Simulation summary

With r2SCAN, we obtain for W2Ir5Pd in #38 a free-carrier plasma frequency of 3.77 eV, a v_F,rms of 3.78 ×10⁵ m/s, a ρ_0λ product of 14.2 ×10⁻¹⁶ Ω m², a minimum plasma frequency of 3.57 eV, a highest plasma frequency ω_p in any direction of 4.04 eV and a resistivity scaling figure of merit ρλ for the best axis of 13.0 ×10⁻¹⁶ Ω m².
Calculations on Ta2PtAl3 in #194 with PBEsol yield a lowest zone-centre optic mode frequency (negative when imaginary) of 81.32 1/cm, a basal-plane ρ_e-ph at 300 K of 30.56 μΩ cm, a c-axis resistivity due to electron-phonon scattering at 300 K of 10.36 μΩ cm, an EPC constant λ of 0.141 and a mean free path l_e of conduction electrons at 300 K of 14.17 nm.
With r2SCAN, we obtain for LiAgGe2Cl6 in #205 an E_hull (compound itself excluded from the hull) of 22 meV/atom.
With r2SCAN, we obtain for Ti4AuSnN2 in #187 an electronic density of states N(E_F) with SO coupling of 0.54 per eV per atom.
Calculations on Rb3Pr2PmO6 in #12 with r2SCAN yield a 2p-projected electron count per O site in the occupied bands of 5.0 and an occupied O 2p band centre relative to the VBM of -0.85 eV.
With r²SCAN with spin-orbit coupling, self-consistent, we obtain for Fe3GeTe2 (iron germanium telluride) in #194 a magnetic anisotropy constant K (r²SCAN, self-consistent) of 0.21 MJ/m³ and a MCA energy per magnetic atom calculated self-consistently with r²SCAN of 0.050 meV.
With r²SCAN+rVV10, we obtain for CrSnSe4 in #12 a density of states at the Fermi energy of 0.51 per eV per atom.
Calculations on Cs2AuH5 in #107 with r2SCAN yield a r2SCAN gap without SOC of 1.67 eV.
With HISS, we obtain for Ba3Y in #187 (remark: without LO-TO splitting) an ω_max(Γ) of 102 1/cm.
With r²SCAN+rVV10, we obtain for Cs3AuPo in #176 a shortest Au–Au bond length of 2.72 Å, a closest Cs–Au contact distance of 3.42 Å and a closest Cs–Po contact distance of 3.90 Å.
With HSE06, we obtain for the (10-10) facet of CaMn2P2 in #164 (terminated by MnP over Ca, from the bulk band edges) an E_vac − E_VBM of 5.30 eV.
With r²SCAN+rVV10, we obtain for F-43m AlSb (110) covered by Fd-3m La2Hf2O7 (110) an interfacial work of separation of 0.81 J/m2, a minimum atom–atom distance between film and substrate of 1.76 Å and an interfacial dipole shift of -1.38 eV.
With WC, we obtain for Si3As4 in #215 ([111] axis strained uniaxially by -1.5%) a theoretical VBM–CBM gap of 0.31 eV.
With r2SCAN, we obtain for Pd6In3Tl2Ga in Cmmm (remark: without LO-TO splitting) an ω_max(Γ) of 195 1/cm.
With r²SCAN+rVV10 shifted to the HSE06 gap, we obtain for HfSnF6 in #13 an absorption threshold for vertical transitions at α = 1 μm⁻¹ of 5.19 eV, a theoretical energy difference ΔE (absorption onset minus band gap) of 0.00 eV, an absorption threshold for vertical transitions at α = 10 μm⁻¹ of 5.42 eV, a direct absorption coefficient at 589 nm of 0.00 per μm and an ideal solar cell efficiency for a 0.5 μm thick absorber with direct absorption only of 0.0 %.
Calculations on Si3C in #160 (P = 5 GPa) with r²SCAN+rVV10 yield an electronic DOS in a window of about ±0.2 eV centered on the Fermi energy of 0.174 states/eV per atom and a mean Fermi speed of 7.443 10⁵ m/s.
With PET-OMat-S (machine-learned potential), we obtain for In5GaAs2Sb4 in Cm a G_H of 21.89 GPa, a VRH-averaged elastic modulus E of 55.80 GPa, a ν (Hill average) of 0.274, a Vickers hardness (empirical model) of 3.306 GPa, a longitudinal sound speed in the polycrystalline material of 3.622 km/s and a transverse sound velocity v_t of the polycrystalline aggregate of 2.019 km/s.
With r2SCAN, we obtain for the (001) facet of Ra2TiO4 in #14 an E_vac − E_VBM of 4.37 eV.
With HSE06, we obtain for interstitial H in cotunnite-type CaH2 in Pnma a charge-state transition level (+/-) referenced to the VBM of 2.44 eV and a charge-state transition level (+/-) under the CBM of 1.61 eV.
Calculations on RhPt3Bi4 in #10 with r2SCAN yield a PDOS(E_F) of rhodium 4d orbitals per eV per atom of Rh of 0.57, a PDOS(E_F) of platinum 5d orbitals per eV per atom of Pt of 0.30, a PDOS(E_F) of bismuth 6s orbitals per eV per atom of Bi of 0.055 and a PDOS(E_F) of bismuth 6p orbitals per eV per atom of Bi of 0.39.
With HSE06, we obtain for Rh3Al5 in #99 (using the Ag3Al5 cell parameters) a theoretical VBM–CBM gap of 0.00 eV.
Calculations on antisite Rb on the Y sublattice in RbYO2 in #166 with r²SCAN with HSE06 band edges (remark: further charges may be stable) yield a PL FWHM (300 K, electron capture, initial charge -1) of 0.58 eV.
Calculations on Ca2RhPd in #123 with r2SCAN yield a closest Ca–Pd contact distance of 2.98 Å and a closest Ca–Rh contact distance of 2.98 Å.
With r²SCAN+U, we obtain for beta-manganese(IV) oxide in #136 (300 K) a lattice thermal conductivity along the a axis of 49 W/mK, a κ_L,b of 49 W/mK and a phonon thermal conductivity parallel to c of 94 W/mK. In experiments on MnO2 (phase not stated), the thermal conductivity is 7.234 W/(m K) (298 K). In experiments on MnO2 (α, I4/m), the thermal conductivity is 0.65 W/(m K) (300 K, n-type, hydrothermally synthesized sample).